Calculated properties

r²SCAN+rVV10 run on Pt2Sc3 [No. 164] finished: unit cell volume = 100.5 Å³, number of atoms in the cell = 5
r²SCAN+rVV10 run on Ga2InAs3 [No. 36] finished: cell volume V (Z = 4) = 581.3 Å³
MS2 run on ZrAg3NaS4 [No. 215] finished: volume of the conventional unit cell (Z = 1) = 225.4 Å³, volume per atom = 25.04 Å³
r2SCAN run on Tc2Sr3O8 [No. 166] finished: unit cell volume (hexagonal axes) = 582.8 Å³, number of formula units Z = 3